crystal; symmetry; case; theory; remark; result
indium niobium oxide InNbO4; C2/m, No. 12; V_O defect, site 4i at 0.13 0 0.99; r2SCAN with HSE06 band edges; -; "(2+/0) thermodynamic transition level above the valence band edge 2.75 eV; (2+/0) thermodynamic transition level below the conduction band edge 2.30 eV; (0/-) thermodynamic transition level above the valence band edge 3.91 eV; (-/2-) thermodynamic transition level above the valence band edge 4.80 eV"
amorphous Al0.55Si0.45O0.992N0.489; -; -; r2SCAN meta-GGA; a learned potential made the glass; energy of formation -2.330 eV atom⁻¹
manganese nitride Mn3N; Amm2, No. 38; -; r2SCAN meta-GGA; -; "elastic tensor component C44 93.9 GPa; elastic tensor component C55 88.3 GPa; elastic tensor component C66 60.9 GPa"
sodium cerium protactinium selenide Na3Ce2PaSe6; C2/m, No. 12; -; HSE06 hybrid DFT; -; computed band-gap energy 0.00 eV
YCmV2O8; I-4m2, No. 119; -; r2SCAN meta-GGA; -; "NV (300 K) 1.4e+21 cm⁻³; splitting between the top valence band and the next same-spin band 0.00 eV; energy spacing ΔE between the α- and β-spin valence-band tops 0.87 eV"
Ga7WSi8O28; P1, No. 1; -; r2SCAN meta-GGA; -; K0 129 GPa
Sr3PdAs4; Immm; -; r2SCAN+rVV10; -; "real part of the dielectric function at 633 nm 8.2; ε″(633 nm) 6.7"
Fe-Pt-Au compound FePt2Au; P4/mmm, No. 123; (1 1 0) surface, 3.9 Å film; DFT (PBEsol); -; net spin moment 1.03 Bohr magnetons per atom
tantalum phosphide TaP4; C2/c, No. 15; -; r2SCAN meta-GGA; -; "Ta 5d partial density of states at the Fermi level per eV per Ta atom 1.08; P 3p partial density of states at the Fermi level per eV per P atom 0.11"
silver tantalum fluoride Ag3TaF8; C2/c, No. 15; -; r2SCAN meta-GGA; -; "first-neighbor distance r(Ta–F) 1.97 angstrom; first-neighbor distance r(Ag–F) 2.33 angstrom"
Y-Cu-Al compound YCu4Al2; I4/mmm, No. 139; (1 0 1) surface, 4.0 Å film; r2SCAN meta-GGA; -; electronic DOS in a window of about ±0.2 eV centered on the Fermi energy 0.490 states/eV per atom
Bi2In4S9(001)/GaAs(110) stack; -; -; r2SCAN+rVV10 with HSE06 band edges; -; "valence-band offset (Bi2In4S9 minus GaAs) -1.19 eV; conduction-band offset (Bi2In4S9 minus GaAs) -0.187 eV"
Sm-Mn-Sn compound SmMn2Sn2; I4/mmm, No. 139; -; PBEsol+DMFT; -; "maximum PM-phase persistent d-shell moment 3.374 μ_B; maximum equal-time d-shell moment 3.550 μ_B"
CaInGaO4; Cmcm; -; r2SCAN meta-GGA; -; "electron Fröhlich coupling constant 1.72; electron polaron stabilization energy 91 meV; effective mass of the electron polaron 0.41 m_e; Fröhlich α (holes) 5.39; E_bind of the hole polaron 322 meV; average LO phonon energy 52 meV"
La-Cu-Au compound LaCu4Au8; I4/mmm, No. 139; -; r2SCAN meta-GGA; -; "plasma frequency ωp 4.66 eV; root-mean-square Fermi velocity 7.24 ×10⁵ m/s; figure of merit ρ0λ 17.2 ×10⁻¹⁶ Ω m²; minimum unscreened plasma frequency 3.96 eV; largest intraband plasma frequency 4.98 eV; ρλ along the most favorable axis 15.6 ×10⁻¹⁶ Ω m²"
titanium carbide Ti4C3; C2/m, No. 12; -; r2SCAN, from the Fermi surface; -; average unscreened plasma frequency 3.18 eV